| Compound | Space group | System | Theory | Remark | Result |
|---|---|---|---|---|---|
| non-crystalline Al–Si–Y–O (22.6 at.% Al, 8.8 at.% Si, 6.9 at.% Y and 61.8 at.% O) | - | - | HSE06 | a learned potential made the glass | calculated bandgap energy with band tails included 5.526 eV |
| Ba2SrNP | P4/mmm | - | PBEsol | - | modulus of rigidity (Hill average) 30.13 GPa; isotropic Young's modulus in the Voigt–Reuss–Hill (VRH) scheme 74.16 GPa; c11 91.94 GPa; c12 23.21 GPa; c13 18.53 GPa; c33 109.0 GPa |
| non-crystalline Al2MgO4 | - | interstitial copper atom | HSE06 | this method missed its lab check; a learned potential made the glass; only 2 of 6 sites gave a value | σ of the vertical level E − EV over sites, q = +2 → +3 0.07 eV |
| Ba2GdInSe5 | Cmc21 | - | LAK | - | spin moment per Gd atom 7.00 Bohr magnetons |
| Ag2CO3 | P21/m | -1.5% biaxial strain in the (010) plane | PBEsol | without LO-TO splitting | maximum zone-center phonon frequency (no LO-TO splitting) 1496 cm^-1 |
| Ca3Sn2S7 | Ima2 | - | r2SCAN+rVV10 | - | formation energy relative to the convex hull 55 meV/atom; cohesive energy of the solid 4.37 eV atom⁻¹; crystal density 3.06 g/cc; SOC-corrected formation energy -1.446 eV atom⁻¹ |
| monoclinic Ge13 Os4 Re4 | C2/c | - | HSE06 | - | calculated band gap Eg 0.98 eV |
| hexagonal Cs2 Na1 Sb1(0001) surface | P63/mmc | - | r2SCAN+rVV10 | - | surface energy per unit area 0.15 J/m^2 |
| orthorhombic Fe1 Mg3 O8 Si2 | Pmc21 | - | HSE06 | - | calculated lowest direct bandgap 3.73 eV |
| monoclinic As7 Ge4 In1 Rb2 | P21/m | - | HSE06 | - | calculated band gap Eg 0.85 eV |
| hexagonal calcium zinc oxysulfide | P63mc | - | r2SCAN | - | avg. on-site spring constant k of Ca 118 N/m; avg. on-site spring constant k of Zn 138 N/m; avg. on-site spring constant k of O 163 N/m; avg. on-site spring constant k of S 127 N/m |
| orthorhombic Ir3 Zn5 | Cmmm | - | r2SCAN | - | compression modulus 194 GPa |
| cubic C1 Mn3 Sn1 | Pm-3m | - | r2SCAN | metallic, and in good metals electrons carry most of the heat | bulk/shear modulus ratio 1.53; longitudinal speed of sound 4.95 km/s; transverse elastic wave velocity vt 2.93 km/s; mean sound speed 3.24 km/s; Debye temperature (ΘD) 403 K; κL,min 1.1 W/(m K) |
| orthorhombic Ga9 Y3 Zn2 | Immm | - | r2SCAN | - | hyperbolic bandwidth 0.00 eV; average interband contribution to Im(ε) in the 800–2500 nm range 54 |
| monoclinic Br1 Nd3 S8 Si2 | C2/c | - | HSE06 | 4f levels left out | calculated lowest direct bandgap 3.66 eV |
| monoclinic Ca1 Cs1 S4 Ta1 | P21/m | - | r2SCAN + SOC | - | hole-band spin splitting 0.00 meV; α (VB spin splitting) 0.00 eV Å; SOC-induced conduction-band spin splitting 0.00 meV; CB spin-splitting coefficient α 0.00 eV Å |
| triclinic Ba8 Bi6 O21 | P-1 | - | r2SCAN | - | average Bader volume per Ba atom 23.9 Å³; average Bader volume per Bi atom 14.0 Å³; average Bader volume per O atom 15.0 Å³ |
| monoclinic Ca1 Se2 Sn1 Sr2 Te2 | P2/m | - | PBEsol | without LO-TO splitting | maximum zone-center phonon frequency (no LO-TO splitting) 212 cm^-1 |
| rhombohedral ordered In1.5Al0.5O3 | R-3 | - | r2SCAN | - | formation energy relative to the convex hull 25 meV/atom; cohesive energy of the solid 4.97 eV atom⁻¹; crystal density 6.56 g/cc |
| monoclinic As2 Bi1 Cd2 Sb1 Sn2 | C2 | - | PBEsol | - | cell volume per atom 31.6 Å^3/atom |
| Fm-3m Au(100) on P63/mmc CaIn2P2(0001), fit 2 | - | - | r2SCAN+rVV10 | - | shortest distance across the interface 2.67 Å; interface dipole (ID) 0.752 eV |
| monoclinic C7H6BrNO | P21/c | - | r2SCAN+rVV10 | - | average Bader charge of C 0.08 e; average Bader charge of H 0.17 e; average Bader charge of O -0.77 e; average Bader charge of N -0.68 e; average Bader charge of Br -0.10 e |
| tetragonal Al8 Ce1 Fe4 | I4/mmm | - | r2SCAN | - | shear modulus G 82 GPa |
| trigonal Bi2 In1 | P-3m1 | - | G0W0@r2SCAN | - | inelastic lifetime τ of 2 eV electrons in the G0W0 approximation 7.4 fs; G0W0 electron inelastic mean free path at 2 eV 9.4 nm; G0W0 electron inelastic mean free path at 5 eV 3.2 nm; G0W0 quasiparticle lifetime of holes 2 eV below the Fermi level 6.0 fs; hole IMFP at 2 eV (G0W0) 5.8 nm |